First-principles data

Task: estimate the DFT-PBEsol result for ordered Sr₀.₈Ca₀.₂S (space group I4/mmm).
Answer: lowest optical phonon at the zone centre (negative if imaginary) 53.72 cm⁻¹

Q: What does DFT-HSE06 give for the point defect Al_Sn in SnTe (space group Pnma) (1 in 16) (remark: doubtful: it includes the strain energy of another functional's geometry)?
A: The substitution energy is 0.65 eV.

Q: What does DFT-HSE06 give for the point defect Ge_Si (site 4 of 6) in CSi₁₁ (space group P4̄m2) (1 in 44)?
A: The substitution energy is 0.11 eV.

Q: What does DFT-r2SCAN give for CaCsN₃O₆ (space group R3)?
A: The static dielectric constant is 5.0.

Task: estimate the DFT-r2SCAN result for the K2NiF4-type O₄SnSr₂ (1 0 0) surface (space group I4/mmm).
Answer: surface energy 1.03 J/m²

Task: estimate the PET-OMAD-S (machine-learned potential) result for N₃Y₂Zr (space group P3̄m1) (at 16 GPa) (remark: without LO-TO splitting).
Answer: highest zone-center phonon frequency 578 cm⁻¹

Task: estimate the r2SCAN+rVV10 result for C16H11AgF2N3O2P (space group P-1).
Answer: electron mass (at 2° from [10−1]) 0.85 m_e and electron mass (at 22° from a) 18 m_e

Q: What does r2SCAN+rVV10 give for ordered CsCdAs₀.₅P₀.₅ (space group P4mm)?
A: The nearest neighbours (Cd–P) is 2.74 Å, the nearest neighbours (Cd–As) is 2.79 Å, the nearest neighbours (Cs–As) is 3.57 Å and the nearest neighbours (Cs–P) is 3.57 Å.

Q: What does DFT-PBEsol give for Mg₂Pb₂Se₂SnTe₃ (space group Imm2)?
A: The mean electron effective mass is 0.26 electron masses.

Q: What does DFT-r2SCAN give for Fe₄GaTi₅ (space group P4/mmm)?
A: The electrons per atom (filled shells, Ti 3d) is 2.9, the band centre from the Fermi level (filled shells, Ti 3d) is -1.96 eV, the electrons per atom (filled shells, Fe 3d) is 6.9, the band centre from the Fermi level (filled shells, Fe 3d) is -2.05 eV, the electrons per atom (filled shells, Ga 4s) is 1.2 and the band centre from the Fermi level (filled shells, Ga 4s) is -7.08 eV.

Task: estimate the DFT-r2SCAN result for YCoNiGe2 (space group I-4m2).
Answer: mean Bader charge (Y) 1.73 e, mean Bader charge (Co) -0.22 e, mean Bader charge (Ni) -0.38 e and mean Bader charge (Ge) -0.57 e

Q: What does DFT-r2SCAN give for AsAtLi₆S₅ (space group P1)?
A: The energy above hull is 0.0 meV/atom, the density is 2.95 g/cm³ and the formation energy with spin-orbit coupling is -1.101 eV/atom.